Calculated properties

Fm-3m ZrC(100) on I-42m Cu2WS4(001)
functional: r²SCAN+rVV10
remark: this method failed a lab check: work of separation
work of separation per unit area: 0.490 J m⁻²

VN(100) [Fm-3m]/LiCoO2(10-14) [R-3m]
functional: r²SCAN+rVV10
remark: this method failed a lab check: work of separation
work of separation per unit area: 2.61 J m⁻²

wurtzite-type GaN(11−20) covered by Re(0001)
functional: r²SCAN+rVV10
remark: this method failed its lab check
interface separation energy: 2.37 J m⁻²
adhesion work (no more than twice the surface energy of the metal): 2.37 J m⁻²
contact angle: 105 deg

NaCl(110) [Fm-3m]/LiO(0001) [P6_3/mmc], lattice match 2
functional: r²SCAN+rVV10
work of separation per unit area: 0.873 J m⁻²
closest atomic contact across the interface: 2.15 angstrom
interface dipole Δ: 1.83 eV

Cs2PtC2(10-10) [P-3m1]/CuGaSe2(103) [I-42d]
functional: r²SCAN+rVV10
work of separation per unit area: 0.47 J m⁻²
closest atomic contact across the interface: 3.35 angstrom
interface dipole Δ: -3.15 eV

MgAu(110) [Pm-3m]/CaO(100) [Fm-3m]
functional: r²SCAN+rVV10
remark: this method failed a lab check: work of separation
work of separation per unit area: 0.722 J m⁻²

YSe(100) [Fm-3m]/BaTiO3(11-20) [R3m]
functional: r²SCAN+rVV10
remark: this method failed a lab check: work of separation
work of separation per unit area: 1.63 J m⁻²

Pb2ZrTiO6(110) [I4mm] [perovskite (100)]/XeF2(101) [I4/mmm]
functional: r²SCAN+rVV10
work of separation per unit area: 0.631 J m⁻²
closest atomic contact across the interface: 2.21 angstrom
interface dipole Δ: 0.551 eV

InAs(110) [F-43m]/As2Te3(201) [C2/m]
functional: r²SCAN+rVV10
work of separation per unit area: 0.29 J m⁻²
closest atomic contact across the interface: 3.03 angstrom
interface dipole Δ: 0.34 eV

CoF2(101) [P4_2/mnm]/WS2(0001) [P6_3/mmc]
functional: r²SCAN+rVV10
work of separation per unit area: 0.361 J m⁻²
closest atomic contact across the interface: 2.86 angstrom
interface dipole Δ: 0.368 eV

P63/mmc WS2(0001) on P21 Te2O5(001)
functional: r²SCAN+rVV10
work of separation per unit area: 0.238 J m⁻²
closest atomic contact across the interface: 3.06 angstrom
interface dipole Δ: -0.262 eV

Cr5B3(112) [I4/mcm]/Au(110) [Fm-3m]
functional: r²SCAN+rVV10
work of separation per unit area: 3.43 J m⁻²
closest atomic contact across the interface: 2.12 angstrom
work function difference (Cr5B3 minus Au): -0.0786 eV